## LaSc(BO₃)₂ (space group R-3), wavelength: 589
HSE results
refractive index at 589 nm on HSE06's bands: 1.79
birefringence at 589 nm on HSE06's bands: 0.059